Ru5Mo2SiB2 [P4/mbm, no. 127] / r²SCAN / mean Bader charge (Mo): 0.90 e / mean Bader charge (Ru): -0.42 e / mean Bader charge (Si): 0.71 e / mean Bader charge (B): -0.21 e
Sr2MgB2O6 [R-3m, no. 166] / r²SCAN / mean Bader charge (Sr): 1.64 e / mean Bader charge (Mg): 1.77 e / mean Bader charge (B): 2.39 e / mean Bader charge (O): -1.64 e
BiRhY2 [P21/m, no. 11] / r²SCAN+rVV10 / mean Bader charge (Y): 1.62 e / mean Bader charge (Rh): -1.87 e / mean Bader charge (Bi): -1.38 e
C13H10Br2FNO [P-1] / r²SCAN+rVV10 / mean Bader charge (C): 0.19 e / mean Bader charge (H): 0.16 e / mean Bader charge (O): -1.17 e / mean Bader charge (N): -1.36 e / mean Bader charge (Br): -0.40 e / mean Bader charge (F): -0.69 e
K3RbCs2I6 [C2/m, no. 12] / r²SCAN+rVV10 / mean Bader charge (Cs): 0.80 e / mean Bader charge (Rb): 0.83 e / mean Bader charge (K): 0.83 e / mean Bader charge (I): -0.82 e
Ca3Sb2Te2S4 [R-3m, no. 166] / r²SCAN+rVV10 / mean Bader charge (Ca): 1.52 e / mean Bader charge (Sb): 0.84 e / mean Bader charge (Te): -0.38 e / mean Bader charge (S): -1.37 e
La10As3Se7 [C2/m, no. 12] / r²SCAN+rVV10 / mean Bader charge (La): 1.58 e / mean Bader charge (As): -1.82 e / mean Bader charge (Se): -1.48 e
InTiRh2 [P4/mmm, no. 123] / r²SCAN / mean Bader charge (Rh): -1.03 e / mean Bader charge (Ti): 1.54 e / mean Bader charge (In): 0.53 e
CoFe14Cr [Cmmm, no. 65] / r²SCAN / mean Bader charge (Cr): 0.48 e / mean Bader charge (Fe): -0.01 e / mean Bader charge (Co): -0.29 e
AgAu5Si [P4/mmm] / r²SCAN / mean Bader charge (Ag): 0.29 e / mean Bader charge (Au): -0.27 e / mean Bader charge (Si): 1.04 e
RhMnLa2Si4 [Amm2, no. 38] / r²SCAN / mean Bader charge (La): 1.46 e / mean Bader charge (Mn): 0.47 e / mean Bader charge (Rh): -1.02 e / mean Bader charge (Si): -0.59 e
Y6C2Bi3 [I4/mmm, no. 139] / r²SCAN+rVV10 / mean Bader charge (Y): 1.67 e / mean Bader charge (C): -2.21 e / mean Bader charge (Bi): -1.87 e
CaBa8B6N12 [Pm-3m, no. 221] / r²SCAN / mean Bader charge (Ba): 1.50 e / mean Bader charge (Ca): 1.58 e / mean Bader charge (B): 2.07 e / mean Bader charge (N): -2.17 e
strontium copper tungstate (Sr2CuWO6) [I4/mmm, no. 139] / r²SCAN+U / mean Bader charge (Sr): 1.66 e / mean Bader charge (Cu): 1.30 e / mean Bader charge (W): 3.17 e / mean Bader charge (O): -1.30 e
Zr3NiIr2In2Al [Amm2] / r²SCAN / mean Bader charge (Zr): 1.64 e / mean Bader charge (Ni): -1.61 e / mean Bader charge (Ir): -2.30 e / mean Bader charge (In): -0.10 e / mean Bader charge (Al): 1.50 e
potassium trithioantimonate(III) (K3SbS3) [P213, no. 198] / r²SCAN+rVV10 / mean Bader charge (K): 0.81 e / mean Bader charge (Sb): 1.05 e / mean Bader charge (S): -1.16 e
Mg15Sb [P-6m2, no. 187] / r²SCAN / mean Bader charge (Sb): -2.70 e
Ga3Au2Mg [Immm, no. 71] / r²SCAN / mean Bader charge (Mg): 1.62 e / mean Bader charge (Au): -1.35 e / mean Bader charge (Ga): 0.36 e
C24H34N4NiS4 [P-1, no. 2] / r²SCAN+rVV10 / mean Bader charge (N): -1.18 e / mean Bader charge (H): 0.04 e / mean Bader charge (Ni): 0.56 e / mean Bader charge (C): 0.13 e / mean Bader charge (S): -0.09 e
ZnNa6Si2 [C2/m, no. 12] / r²SCAN / mean Bader charge (Na): 0.76 e / mean Bader charge (Zn): -0.62 e / mean Bader charge (Si): -1.96 e
Sn3Ir2Hf3 [P-62m, no. 189] / r²SCAN / mean Bader charge (Hf): 1.61 e / mean Bader charge (Ir): -1.81 e / mean Bader charge (Sn): -0.40 e
Sc3Ni2Si2 [Pbcm] / r²SCAN / mean Bader charge (Sc): 1.51 e / mean Bader charge (Ni): -1.12 e / mean Bader charge (Si): -1.15 e
Al2Au2MgBa [P-3m1, no. 164] / r²SCAN / mean Bader charge (Ba): 1.30 e / mean Bader charge (Mg): 1.60 e / mean Bader charge (Au): -2.62 e / mean Bader charge (Al): 1.17 e
LuGaSe2 [R-3m] / r²SCAN+rVV10 / mean Bader charge (Lu): 1.88 e / mean Bader charge (Ga): 0.59 e / mean Bader charge (Se): -1.24 e